Simulation summary

Compound; Symmetry; Theory; Result
In2GaN3; Imm2; SevenNet-l3i5+D3(BJ) (machine-learned potential); unit-cell volume (Z = 2) 171.3 Å³
CaV7O8; C2/m; r2SCAN+U; "conventional cell volume 671.4 Å³; number of atoms in the cell 64"
SrIrZn2; P63/mmc; DFT (r2SCAN); "cell volume V 172.3 Å³; number of atoms in the cell 8"
InAlN2; P-6m2; DFT (PBEsol); "cell volume V 50.35 Å³; number of formula units Z 1"
Y4CoGa3; Pmm2; DFT (r2SCAN); conventional cell volume (Z = 1) 185.1 Å³
Ag2HgGeS3Te; Cm; r2SCAN+D3(BJ); unit-cell volume (Z = 2) 390.7 Å³
Ti4Ta4CrMo; P-1; optPBE-vdW; "unit-cell volume 168.7 Å³; number of formula units Z 1; volume per atom 16.87 Å³"
AgInGaAsS2; Imm2; hybrid DFT (HSE06); "unit cell volume 289.4 Å³; number of formula units Z 2; volume per atom 24.12 Å³"
Na2Ba6TaBiO12; R-3; MACE-MPA-0+D3(BJ) (machine-learned potential); "volume of the unit cell (hexagonal axes, Z = 3) 1131 Å³; volume per atom 17.14 Å³"
ThIr2Al2; P4/nmm; DFT (r2SCAN); "volume of the conventional unit cell (Z = 2) 184.6 Å³; volume per atom 18.46 Å³"
hexagonal LaBr3; P63/m; PET-OMat (a learned potential that was trained on PBE), at its own relaxed structure and not DFT's; "volume of the conventional unit cell (8 atoms) 258.1 Å³; volume per atom 32.26 Å³"
Ca2Zn5Ge; P21/m; r2SCAN+rVV10; "volume of the conventional unit cell 294.1 Å³; number of atoms in the cell 16"
PdNi3; Pmmm; DFT (PBEsol); "unit-cell volume (4 atoms) 46.14 Å³; volume per atom 11.53 Å³"
stannite Cu2ZnSiSe4; -; PET-OMat-S (machine-learned potential); volume of the unit cell (Z = 2) 348.8 Å³
MnVO4; Cmmm; SevenNet-l3i5 (machine-learned potential); "unit-cell volume 120.5 Å³; number of formula units Z 2"
BaTiTe2H2; Pmm2; DFT (PBE); cell volume (Z = 1) 121.6 Å³
inverse Heusler Fe2CoSi; F-43m; DFT (r2SCAN); "cell volume (16 atoms) 172.4 Å³; volume per atom 10.77 Å³"
Ge2Sn; Imm2; PET-MAD-S 1.6 (machine-learned potential); "conventional cell volume (12 atoms) 323.4 Å³; volume per atom 26.95 Å³"
NaBiSn2O6; Imm2; SCAN+rVV10; "cell volume 253.3 Å³; number of formula units Z 2; volume per atom 12.67 Å³"
delta′-LiAl3; Pm-3m; DFT (PBE); "cell volume V 65.42 Å³; number of formula units Z 1; volume per atom 16.35 Å³"
alpha-Ta; -; DFT (PBEsol); "unit cell volume 35.45 Å³; number of atoms in the cell 2"
Si4Ge3C; Cm; DFT (r2SCAN); volume of the unit cell (16 atoms) 291.4 Å³
CsKFe2Cl8; C2/m; r2SCAN+U+rVV10; "cell volume V (24 atoms) 763.0 Å³; volume per atom 31.79 Å³"
TiPt2In; Fm-3m; DFT (r2SCAN); "volume of the unit cell 267.4 Å³; number of atoms in the cell 16"